MgHfCo$_{2}$ (P4/mmm) by DFT-r2SCAN => magnetic moment per atom 0.00 μB/atom
(100) gamma-CuI surface by r2SCAN+rVV10 => VBM depth below vacuum 5.21 eV; vs observed: CuI (F-43m): surface ionisation energy = 6 eV (photoemission threshold)
4H-SiC, H interstitial defect next to a Si antisite on the C site by DFT-HSE06 => binding energy E$_{b}$ (isolated defects minus complex) for Si$_\text{C}^{0}$ + H$_\text{i}^{1+}$ → (Si$_\text{C}$–H$_\text{i}$)$^{1+}$ 0.45 eV, binding energy E$_{b}$ (isolated defects minus complex) for Si$_\text{C}^{0}$ + H$_\text{i}^{1-}$ → (Si$_\text{C}$–H$_\text{i}$)$^{1-}$ 0.29 eV
Hf2O(PO4)2 (Cmce) by DFT-r2SCAN => C$_{11}$ 297 GPa, C$_{12}$ 60.4 GPa, C$_{13}$ 74.6 GPa, C$_{22}$ 321 GPa, C$_{23}$ 164 GPa, C$_{33}$ 319 GPa
amorphous Zr$_{0.47}$Al$_{0.31}$Hf$_{0.11}$Y$_{0.11}$O$_{1.486}$N$_{0.203}$ by r2SCAN+rVV10 (remark: a learned potential made the glass) => density ρ 5.42 g/cm3
HfSiO$_{4}$ (F-43m), -1.2% strain applied along the [110] axis by DFT-HSE06 => calculated band-gap energy 6.27 eV; vs observed: unstrained HfSiO4 (amorphous): band gap = 6.0 eV
ZrCuSi (I4/mmm) by DFT-r2SCAN => reflectivity at 450 nm 48 %, reflectivity at 550 nm 49 %, reflectivity at 633 nm 47 %, reflectivity at 650 nm 47 %
NaEuAlH$_{6}$ (F-43m) by DFT-r2SCAN => magnetic moment per atom 0.78 μB/atom
Sr2HfNbO6 (Fm-3m) by DFT-r2SCAN => Nb–O nearest-neighbor distance 2.01 angstrom, Hf–O nearest-neighbor distance 2.06 angstrom, Sr–O nearest-neighbor distance 2.88 angstrom
γ-GaSe (R3m), +1% strain applied along the [1-100] axis by HSE06+D3 => lowest ω$_{opt}$(Γ) (< 0 if imaginary) 57.52 cm-1
antifluorite Na$_{2}$S (Fm-3m) by revTPSS => unit cell dimension a 6.563 angstrom; vs observed: a = 6.53 Å (fluorite, X-ray diffraction)
Pd$_{4}$PtAg$_{5}$ (P-1) by DFT-r2SCAN => C$_{44}$ 57.1 GPa, C$_{55}$ 50.7 GPa, C$_{66}$ 41.3 GPa, C$_{14}$ 8.3 GPa, C$_{15}$ 10.4 GPa, C$_{16}$ -18.6 GPa
SrAg$_{2}$VS$_{4}$ (I222) by DFT-r2SCAN => number of electrons in occupied 4d states per Ag atom 9.8, silver 4d band centre (filled states only, Fermi level at zero) -4.30 eV, number of electrons in occupied 3d states per V atom 3.6, vanadium 3d band centre (filled states only, Fermi level at zero) -2.74 eV, number of electrons in occupied 3p states per S atom 4.9, sulfur 3p band centre (filled states only, Fermi level at zero) -3.49 eV
CaSc$_{5}$Pd$_{6}$ (Cmmm) by DFT-r2SCAN => λ$_{dip}$ (reflectance) 400 nm, dip reflectance 23 %
TlIF$_{6}$ (R-3m) by SevenNet-l3i5 (machine-learned potential) => mean atomic volume 19.3 Å³/atom
I4$_{1}$md TaAs(001) deposited on Fm-3m TiN(100) by r2SCAN+rVV10 => shortest nearest-neighbor distance across the interface 2.27 angstrom